Simulation summary

formula, symmetry, functional, result
Y₂H₅Cl, #160, r²SCAN+D4, cell volume (hexagonal axes) 291.4 Å³; number of formula units Z 3; volume per atom 12.14 Å³
carbon dioxide, #60, SevenNet-l3i5+D3(BJ) (machine-learned potential), unit cell volume (Z = 4) 172.5 Å³; volume per atom 14.38 Å³
Sc₃SnN₂, #194, r²SCAN+rVV10, volume of the unit cell (Z = 2) 178.6 Å³
BaCuPO4, I-4, PBEsol+D3(BJ), conventional cell volume (Z = 2) 218.0 Å³
Ca2ThNpN4, P2/m, r2SCAN, volume of the conventional unit cell (Z = 1) 128.6 Å³
BST 50/50, #123, r2SCAN, volume of the unit cell 123.8 Å³; number of atoms in the cell 10
BaMgTl3, I-4m2, mBEEF, conventional cell volume (Z = 2) 310.7 Å³
CsCuAm2S4, Cmcm, r²SCAN+rVV10, unit cell volume 794.6 Å³; number of formula units Z 4
Zn₂SnSe₃S, #8, SOGGA11, volume of the unit cell (14 atoms) 394.6 Å³
Sr₃Ca₂Bi₂O₂, #115, mBEEF, unit-cell volume (9 atoms) 248.4 Å³
Cr₈Sn, #139, PET-OMat-S (machine-learned potential), unit cell volume 229.9 Å³; number of formula units Z 2
BaSr₃Pb₂, #26, r2SCAN, cell volume 490.1 Å³; number of atoms in the cell 12
YAgTe₂, #113, LDA, cell volume V (Z = 2) 219.3 Å³; volume per atom 27.41 Å³
rock-salt LaN, Fm-3m, PBEsol, unit cell volume (8 atoms) 145.0 Å³
LiTa₂N₃, #59, r2SCAN, volume of the conventional unit cell (Z = 4) 242.4 Å³
ScKS₂, #166, HSE06, "cell volume (hexagonal axes, Z = 3) 276.6 Å³; volume per atom 23.05 Å³"
cobalt monosilicide, #12, PBEsol, cell volume (Z = 4) 84.81 Å³; volume per atom 10.60 Å³
anosovite-type tritantalum pentanitride, -, MACE-MPA-0 (machine-learned potential), volume of the conventional unit cell 413.5 Å³; number of formula units Z 4
MnNiSi₂, #4, r2SCAN, cell volume (8 atoms) 90.08 Å³
Li₄Ca(BO₃)₂, #58, r2SCAN, volume of the conventional unit cell (Z = 2) 256.9 Å³
Ta₂AlW₆Ti₃, #44, HSEsol, cell volume V (24 atoms) 383.6 Å³
Sr₂SnSe₃, #164, LDA, conventional cell volume (6 atoms) 168.1 Å³
Hg4SeS3, R3m, r2SCAN, "unit cell volume (hexagonal axes, 24 atoms) 645.4 Å³"
Ca4AuSb3, I-42d, r2SCAN, cell volume V (32 atoms) 917.4 Å³
Pd₂TeO₆, #136, r2SCAN, unit cell volume 206.5 Å³; number of formula units Z 2
Ca₃AuN, #62, r2SCAN, unit cell volume (20 atoms) 443.8 Å³
Rb₃WO₃F₃, #146, r2SCAN, "cell volume (hexagonal axes, 30 atoms) 571.2 Å³; volume per atom 19.04 Å³"
calcium disilicide, #194, HSE06+D3, unit cell volume (6 atoms) 128.3 Å³
Sr2CuAu3Sn4, P-4m2, r2SCAN, unit cell volume (Z = 1) 244.8 Å³; volume per atom 24.48 Å³
FrRb4H5, Immm, PBEsol, volume of the unit cell 547.7 Å³; number of formula units Z 2; volume per atom 27.39 Å³
NaMn₃I₈, #166, r²SCAN+U+rVV10, unit-cell volume (hexagonal axes) 1223 Å³; number of atoms in the cell 36
Ti₅In₄, #139, PBEsol, cell volume V 333.3 Å³; number of formula units Z 2